DFT results

CSi (space group P3̄m1, trigonal) | PBE | cell volume V (12 atoms) 131.1 Å³
Al4P3Sb (space group Pmm2) | PBEsol | cell volume V 179.1 Å³ | number of formula units Z 1
LiAgO2 (space group C2/c) | AM05 | unit cell volume 189.3 Å³ | number of formula units Z 4 | volume per atom 11.83 Å³
ordered Hg₀.₅Zn₀.₅Te (space group P4̄m2, tetragonal) | LDA | unit-cell volume (4 atoms) 124.3 Å³
calcite-type AlBO₃ (space group R3̄c, rhombohedral) | r²SCAN+rVV10 | cell volume (hexagonal axes, Z = 6) 235.5 Å³
Sc₂GaAlO₆ (scandium gallium aluminum oxide) (space group P31m, trigonal) | HSE06+D3 | conventional cell volume (30 atoms) 309.3 Å³
Ag2HgGeTeSe3 (space group Cm) | r²SCAN | unit cell volume (16 atoms) 445.4 Å³
AsIn₆P₄Sb (space group C222, orthorhombic) | GFN1-xTB (tight binding) | conventional cell volume 670.0 Å³ | number of formula units Z 2